{"formula": "Pb2Se5", "sg": "P21212", "case": "level: amset-hse06, length: 12, thickness: 3, oxide: 0.7, gates: 2, supply: 0.6, off: -8", "xc": "DEVSIM and ngspice, from AMSET on HSE06's bands", "propagation delay per stage of the ring oscillator [ps]": 7.5, "energy consumption per cycle of one ring-oscillator stage [fJ]": 2.66}